MACE-MPA-0 (machine-learned potential) gives orthorhombic CaZn₃Te₄ (calcium zinc telluride) [Amm2] a unit cell volume of 560.2 Å³ and a number of formula units Z of 2.

PET-OMAD-S (machine-learned potential) predicts that orthorhombic Sc₃GaN₄ (scandium gallium nitride) [Cmmm] has a unit cell volume of 171.9 Å³ and a number of formula units Z of 2.

PBEsol predicts that monoclinic Ti₄TaW₃C₄ (titanium tantalum tungsten carbide) [Cm] has a volume of the unit cell (24 atoms) of 301.7 Å³.

LDA gives trigonal CsK₂Br₃ (cesium potassium bromide) [P-3m1] a cell volume V (6 atoms) of 210.4 Å³.